Computed values

* RbBrCl2 (space group R-3m): r2SCAN volume of the conventional unit cell (hexagonal axes, Z = 3) 368.6 Å³, volume per atom 30.72 Å³
* SiGe (space group Imm2): PBEsol volume of the conventional unit cell (12 atoms) 257.3 Å³, volume per atom 21.44 Å³
* CdHg4SeSTe3 (space group Pm): PET-MAD-S 1.6 (machine-learned potential) volume of the conventional unit cell (20 atoms) 646.3 Å³
* Bi2PoTe2 (space group C2/m): r2SCAN+rVV10 volume of the conventional unit cell (20 atoms) 710.4 Å³, volume per atom 35.52 Å³
* Mg2Ni3PdAl2 (space group I4mm): HSE06 volume of the conventional unit cell 214.3 Å³, number of formula units Z 2
* rock-salt niobium carbide (space group Fm-3m): MEAM (force field) volume of the conventional unit cell (8 atoms) 94.82 Å³, volume per atom 11.85 Å³
* Cd3HgSb4As3P (space group R3m): MACE-MPA-0 (machine-learned potential) volume of the conventional unit cell (hexagonal axes) 981.7 Å³, number of formula units Z 3
* PdAu (space group Imma): EAM (force field) volume of the conventional unit cell (16 atoms) 253.4 Å³
* MgHg2Zn2Te5 (space group Imm2): HSE06 volume of the conventional unit cell 647.7 Å³, number of formula units Z 2, volume per atom 32.39 Å³
* Pd5Hg (space group C2/m): MACE-MPA-0 (machine-learned potential) volume of the conventional unit cell 195.8 Å³, number of atoms in the cell 12
* Cu3InSb (space group P-6m2): r2SCAN volume of the conventional unit cell 86.96 Å³, number of atoms in the cell 5
* AsTeS (space group P2_1/c): r2SCAN+D4 volume of the conventional unit cell 333.7 Å³, number of atoms in the cell 12, volume per atom 27.81 Å³